orthorhombic Au5Si (Amm2, #38) by r2SCAN meta-GGA → volume of the unit cell 207.1 Å³, number of formula units Z 2
orthorhombic Ni2NbBO6 (Pnma, #62) by HSE06 hybrid DFT → unit-cell volume (Z = 4) 389.6 Å³
tetragonal ZrCoGa5 (P4/mmm, #123) by WC → unit cell volume (7 atoms) 110.6 Å³
triclinic AsP7S12 (P1, #1) by r²SCAN+D3(BJ)-ATM → conventional cell volume (Z = 1) 460.1 Å³
orthorhombic Rb2LiBi (Cmcm, #63) by MACE-MPA-0 (machine-learned potential) → cell volume V (Z = 4) 670.3 Å³, volume per atom 41.89 Å³
cubic Sc3PbO (Pm-3m, #221) by DFT-LDA → cell volume V 84.19 Å³, number of formula units Z 1
NiMo2 (Fm-3m) by DFT (PBE) → unit cell volume 189.9 Å³, number of atoms in the cell 12
monoclinic U4BeSi3 (Pm, #6) by r2SCAN meta-GGA → volume of the conventional unit cell (Z = 1) 146.6 Å³, volume per atom 18.32 Å³
orthorhombic PdPt2Ni (Pmmm, #47) by DFT (PBE) → volume of the conventional unit cell (Z = 1) 57.91 Å³, volume per atom 14.48 Å³
hexagonal MnNi5 (P-62m, #189) by r2SCAN meta-GGA → volume of the conventional unit cell (Z = 1) 65.90 Å³
monoclinic Li2CdGeS3Se (Cm, #8) by HSE06 hybrid DFT → cell volume V (Z = 2) 351.9 Å³
orthorhombic LaYGe3 (Cmcm, #63) by r2SCAN meta-GGA → volume of the conventional unit cell (Z = 4) 472.6 Å³
tetragonal Pb2HfSnO6 (P4/mmm, #123) by revTPSS → unit cell volume 137.7 Å³, number of formula units Z 1, volume per atom 13.77 Å³
diamond cubic Si (Fd-3m) by r2SCAN meta-GGA → unit-cell volume 161.4 Å³, number of atoms in the cell 8
monoclinic Mg3Ge2CN6 (C2/m, #12) by r2SCAN meta-GGA → unit cell volume 294.0 Å³, number of atoms in the cell 24, volume per atom 12.25 Å³
IrRhCu2 (P4mm) by DFT (PBEsol) → volume of the unit cell 50.71 Å³, number of atoms in the cell 4
monoclinic RbNbF5 (C2/c, #15) by r2SCAN meta-GGA → unit cell volume (Z = 4) 516.3 Å³, volume per atom 18.44 Å³
rhombohedral Ba2PtAl2 (R-3m, #166) by DFT (PBEsol) → conventional cell volume (hexagonal axes) 483.4 Å³, number of atoms in the cell 15
CaGeO3 (I41/a) by r²SCANh → unit cell volume (Z = 32) 1923 Å³
triclinic CuCo3O7 (P-1, #2) by r2SCAN meta-GGA → volume of the unit cell (Z = 2) 193.4 Å³
NaInI4 (I-4) by r²SCAN+rVV10 → conventional cell volume (Z = 2) 540.4 Å³
orthorhombic SrNiBO4 (Ccc2, #37) by PBE+U → cell volume V 846.2 Å³, number of atoms in the cell 56
Mg2Pt5P2 (P4/mmm) by LAK → cell volume (9 atoms) 142.6 Å³
cubic Cu2MoTe4 (I-43m, #217) by r2SCAN meta-GGA → unit-cell volume (42 atoms) 1592 Å³